DFT results

Q: What does DFT-r2SCAN give for tetragonal MgNiGe in I4/mmm?
A: The colour CIELAB (L*) is 76, the colour CIELAB (a*) is -3, the colour CIELAB (b*) is 7 and the colour CIELAB (C*) is 8.

Q: What does DFT-r2SCAN give for cubic MnRh₂Zn in Fm3̄m?
A: The colour CIELAB (L*) is 79, the colour CIELAB (a*) is 2, the colour CIELAB (b*) is 2 and the colour CIELAB (C*) is 2.

Task: estimate the DFT-r2SCAN result for rhombohedral Ba₃Pd₇Ga₂ in R3̄m.
Answer: colour CIELAB (L*) 76, colour CIELAB (a*) 0.00, colour CIELAB (b*) -1 and colour CIELAB (C*) 1

Task: estimate the DFT-r2SCAN result for CaPtAs in I41md.
Answer: colour CIELAB (L*) 71, colour CIELAB (a*) 4, colour CIELAB (b*) 6 and colour CIELAB (C*) 7